Computed values

We ran DFT-r2SCAN on LaY₂H₆ (space group P4/mmm) and found that its net moment is 0.00 μB/formula unit.
When Mn₂Co₄GaTe (space group P4/mmm) is calculated with DFT-r2SCAN, the net magnetic moment is 11.00 μB per formula unit.
When KMg4Sb3 (space group P4/mmm) is calculated with DFT-PBE, the magnetic moment is 0.00 μB per formula unit.
When Li₃Be₂In₂F₁₃ (space group P312) is calculated with DFT-r2SCAN, the net magnetic moment is 0.00 μB/formula unit.
When Co₃Ag (space group Pm3̄m) is calculated with DFT-PBEsol (remark: another spin order may be lower), the magnetic moment per formula unit is 5.16 μB.
When Fe₄IrCoSi₂ (space group P4̄m2) is calculated with DFT (LDA), the total spin moment is 9.22 μB per formula unit.
We ran PBE0 on Li₆Mn₂ON₂S (space group Pc) and found that its magnetic moment is 0.00 μB/formula unit.
When Sc4Se3S (space group R-3m) is calculated with r2SCAN+rVV10, the net magnetic moment is 0.00 μB/formula unit.